Task: estimate the DFT (r2SCAN) result for Chevrel phase CaMo$_6$S$_8$ (10$\bar{1}$1) (outermost layer half a plane of Ca, subsurface S).
Answer: direction-averaged surface stress (tensile positive) -1.0 N/m

Q: What does r2SCAN+rVV10 give for Ru(0001) deposited on Ru-terminated RuSi(111)?
A: The interface separation energy is 4.23 J/m2, the work of adhesion (capped at twice the metal surface energy) is 4.23 J/m2, the Young contact angle θ$_Y$ is 72 deg and the equilibrium interfacial distance d$_0$ is 2.06 Å.

Task: estimate the r2SCAN+U+rVV10 result for RbCdTiCl$_6$ (space group Cc).
Answer: hole effective mass along the b axis 4.3 m₀ and m$_h$* along a 14 m₀

Q: What does MS0 give for Hf$_3$TaN (space group Pm$\bar{3}$m)?
A: The cell volume per atom is 17.1 Å³ per atom.

Task: estimate the DFT (r2SCAN) result for Sc$_2$Ir$_5$AlSi$_2$ (space group P4/mbm).
Answer: real part of the dielectric constant at a wavelength of 633 nm 7.6 and dielectric loss factor ε″ at 633 nm wavelength 12

Task: estimate the DFT (r2SCAN) result for Ba2Ge (space group P-62m).
Answer: D$_{calc}$ 4.97 g/cm³, energy relative to competing phases 36 meV/atom, E$_{coh}$ per atom 3.26 eV atom⁻¹ and DOS(E$_F$) 0.02 per eV per atom

Task: estimate the hybrid DFT (HSE06) result for ErSm₂Rb₃Te₆ (space group C2/m, monoclinic) (remark: 4f levels left out).
Answer: calculated direct gap E$_g$^dir 2.55 eV

Q: What does DFT (r2SCAN) give for cubic perovskite SrCoO$_3$ (210) (outermost layer O (out of CoO$_2$), subsurface Sr (out of SrO) and CoO$_2$)?
A: The E$_{vac}$ − E$_F$ is 4.68 eV.